Simulation summary

r²SCAN+U gives FeCrO3 [R3c] a lead of the lowest order, collinear or not, over parallel spins of 140 meV per magnetic atom.